Simulation summary

ordered AlSI0.5Cl0.5 (space group Cm, no. 8) by r²SCAN+rVV10 => distance to the next valence band 1.08 eV
CuNi2Se4 (space group C2/m, no. 12), lattice parameters set to CuFe2Se4 values by DFT (r2SCAN) => mean distance to the nearest neighbour 2.445 Å, mean distance from the Ni site to its 6 nearest neighbours 2.439 Å